DFT results

crystal; symmetry; method; result
AlTaO4; I41/amd; MACE-MPA-0 (machine-learned potential); "unit cell volume (24 atoms) 263.1 Å³; volume per atom 10.96 Å³"
HgZnTe2; Pmn21; r²SCAN; "unit cell volume (8 atoms) 254.3 Å³; volume per atom 31.79 Å³"
MgSbAs; Cmc21; PET-OMAD-S (machine-learned potential); "unit cell volume 881.3 Å³; number of formula units Z 12"
rock-salt SnSe; Fm-3m; DFT-LDA; "unit cell volume (Z = 4) 205.1 Å³; volume per atom 25.63 Å³"
ordered Sr0.5Ca0.5WO4; No. 82; GGA-PBE; unit cell volume (24 atoms) 343.2 Å³
Ga3AsPSb; No. 1; PET-OMat-S (machine-learned potential); "unit cell volume 148.0 Å³; number of atoms in the cell 6"
face-centered cubic palladium; -; EAM (force field); "unit cell volume 58.88 Å³; number of atoms in the cell 4"
PtNi7B4; Cmm2; PET-OMat-S (machine-learned potential); unit cell volume (24 atoms) 222.0 Å³
GaAl2P2As; P3m1; PET-MAD-S 1.6+D3(BJ) (machine-learned potential); unit cell volume (Z = 1) 125.5 Å³
Zn2MgSb2; No. 164; HSE; "unit cell volume 118.2 Å³; number of atoms in the cell 5"
RuAs4; No. 2; r²SCAN; "unit cell volume 285.8 Å³; number of atoms in the cell 15"
Hf3VN4; Pmmm; MACE-MPA-0 (machine-learned potential); unit cell volume (8 atoms) 89.06 Å³
SnGe3Si6; No. 119; r2SCAN+rVV10+SOC; "unit cell volume 439.7 Å³; number of formula units Z 2; volume per atom 21.99 Å³"
SnAl2CaO6; No. 155; GGA-PBEsol; "unit cell volume (hexagonal axes) 301.6 Å³; number of atoms in the cell 30"
Sn2Ni2TiSc; No. 160; r²SCAN; unit cell volume (hexagonal axes, 18 atoms) 327.1 Å³
Al2In4NSb3As2; No. 6; HSE; unit cell volume (12 atoms) 322.4 Å³